Task: estimate the r²SCAN+rVV10 result for triclinic C<sub>6</sub>H<sub>6</sub>KNaO<sub>7</sub> [P-1].
Answer: average QTAIM charge of K 0.89 e, average QTAIM charge of Na 0.90 e, average QTAIM charge of H 0.25 e, average QTAIM charge of C 0.94 e and average QTAIM charge of O -1.27 e

Task: estimate the r2SCAN result for orthorhombic Ca<sub>5</sub>Sn<sub>2</sub> [Cccm].
Answer: average QTAIM charge of Ca 1.24 e and average QTAIM charge of Sn -2.67 e

Task: estimate the r²SCAN+U result for monoclinic CaLaCuGaO<sub>5</sub> [Cm].
Answer: average QTAIM charge of Ca 1.61 e, average QTAIM charge of La 2.15 e, average QTAIM charge of Cu 1.15 e, average QTAIM charge of Ga 1.86 e and average QTAIM charge of O -1.35 e

Q: What does r2SCAN give for hexagonal Hf<sub>3</sub>NiRhAuAl<sub>3</sub> [P-6]?
A: The average QTAIM charge of Hf is 1.63 e, the average QTAIM charge of Ni is -3.15 e, the average QTAIM charge of Rh is -2.71 e, the average QTAIM charge of Au is -2.64 e and the average QTAIM charge of Al is 1.20 e.

Task: estimate the r²SCAN+rVV10 result for monoclinic CaSb<sub>2</sub>S<sub>4</sub> [C2].
Answer: average QTAIM charge of Ca 1.55 e, average QTAIM charge of Sb 1.26 e and average QTAIM charge of S -1.02 e

Task: estimate the r²SCAN+U result for cubic SrCu<sub>3</sub>O<sub>4</sub> [Pm-3n].
Answer: average QTAIM charge of Sr 1.57 e, average QTAIM charge of Cu 1.03 e and average QTAIM charge of O -1.17 e

Task: estimate the r2SCAN result for orthorhombic MgGa<sub>2</sub> [Cmmm].
Answer: average QTAIM charge of Mg 1.55 e and average QTAIM charge of Ga -0.77 e

Q: What does r²SCAN+U give for ZnNiCr4O8 [Cm]?
A: The average QTAIM charge of Zn is 1.34 e, the average QTAIM charge of Ni is 1.34 e, the average QTAIM charge of Cr is 1.85 e and the average QTAIM charge of O is -1.26 e.